DFT results

* triclinic AsF4 in P1, triclinic: vdW-DF-C09 unit cell volume (10 atoms) 125.3 Å³
* monoclinic CaPt3Al6 in P2_1/m, monoclinic: r²SCAN conventional cell volume (20 atoms) 350.4 Å³, volume per atom 17.52 Å³
* hexagonal LuFe2 in P6_3/mmc, hexagonal: r²SCAN unit cell volume 189.2 Å³, number of atoms in the cell 12
* RaGaO6I in P312: r²SCAN unit-cell volume 139.3 Å³, number of atoms in the cell 9
* tetragonal SrH4N2 in I4_1/amd, tetragonal: PET-MAD-S 1.6 (machine-learned potential) cell volume V 325.3 Å³, number of atoms in the cell 28
* triclinic Mg3ZnIn2P2N8 in P1, triclinic: HSE06 volume of the conventional unit cell 188.2 Å³, number of formula units Z 1
* rhombohedral Ga3Al2As2Sb3 in R3m, rhombohedral: PET-MAD-S 1.6 (machine-learned potential) volume of the conventional unit cell (hexagonal axes) 792.4 Å³, number of formula units Z 3
* AlOI in Pmmn: rev-vdW-DF2 volume of the conventional unit cell 115.9 Å³, number of formula units Z 2
* monoclinic NaNb3O8 in P2_1/c, monoclinic: r²SCAN cell volume 586.6 Å³, number of atoms in the cell 48
* monoclinic Cu3(OH)2F4 in P2_1/c, monoclinic: r2SCAN+U unit cell volume (Z = 2) 220.4 Å³, volume per atom 10.02 Å³
* trigonal Ta2TiV2N5 in P3m1, trigonal: r2SCAN+SOC unit cell volume 97.02 Å³, number of atoms in the cell 10
* Sr2LaSi6 in P6/mmm: r²SCAN unit-cell volume (Z = 1) 200.6 Å³